Q: What does DFT-r2SCAN give for Pb3Sb8 (R-3m) (wavelength: 633, thickness: 10)?
A: The mean absorption of a small sphere in water from 400 to 700 nm is 6.2 μm² per μm³, the mean absorption of a small sphere in water from 700 to 1350 nm is 1.5 μm² per μm³ and the mean ε2 of the transitions between bands from 800 to 2500 nm is 102.1.